Computed values

compound; symmetry; case; functional; remark; result
CoCrSe₂; No. 25; at 600 K; r2SCAN+rVV10; "metallic, and in good metals electrons carry most of the heat; the lattice part leaves out scattering by electrons, so may be too high"; "lattice thermal conductivity κL in the a direction 5.6 W/(m·K); lattice thermal conductivity along [010] 6.0 W/(m·K); c-axis lattice thermal conductivity 0.84 W/(m·K)"
AgKO₈S₂; No. 2; -; DFT (r2SCAN); -; "Bader volume averaged over K sites 20.3 Å3; Bader volume averaged over Ag sites 15.6 Å3; Bader volume averaged over S sites 3.7 Å3; Bader volume averaged over O sites 15.9 Å3"
LaO₆Sc₃; No. 148; -; DFT (LDA); -; me* 1.55 m₀
EuTi(BO3)2; R-3; -; DFT (r2SCAN); -; "fully spin-polarised energy range at the top of the valence band 3.54 eV; opposite-spin CBM relative to the overall CBM 0.31 eV"
TiAu4; Immm; -; DFT (r2SCAN); -; "Drude plasma energy ħΩ_p 4.33 eV; rms band velocity at the Fermi level 5.27 ×10⁵ m/s; ρλ 15.3 ×10⁻¹⁶ Ω m²; minimum unscreened plasma frequency 3.59 eV; maximum plasma frequency 4.82 eV; ρ0λ along the best axis 11.8 ×10⁻¹⁶ Ω m²"
LuO3; Cmcm; -1% biaxial strain in the (001) plane; DFT (r2SCAN); -; lowest q = 0 optical phonon frequency ν_opt (minus sign if imaginary) -299.8 1/cm
Ag₂AlZn₈; No. 12; -; DFT (r2SCAN); -; volume 15 Å³ per atom
Ge₃Pb₄Si; No. 160; -; MACE-MPA-0 (machine-learned potential); -; lowest q = 0 optical phonon frequency ν_opt (minus sign if imaginary) 11.42 1/cm
Al₃BNP₃; No. 8; at 6 GPa; DFT (r2SCAN); -; volume 15 Å³ per atom
monoclinic AgCNS; -; at 12 GPa; DFT (r2SCAN); -; theoretical direct gap Eg,dir 2.529 eV
Hf₂Ni₂Sb; No. 127; -; DFT (r2SCAN); -; "Ni quadrupolar coupling constant CQ (absolute value) 10.9 MHz; frequency of the uppermost Ni NQR line 5.99 MHz; EFG Vzz (Sb) -9.09 ×10²¹ V/m²; Sb quadrupolar asymmetry parameter ηQ 0.00; Sb quadrupolar coupling constant CQ (absolute value) 119 MHz; frequency of the uppermost Sb NQR line 35.8 MHz"
ThTlInF6; P-6; -1.5% biaxial strain in the (0001) plane; hybrid DFT (HSE06); -; lowest q = 0 optical phonon frequency ν_opt (minus sign if imaginary) 12.81 1/cm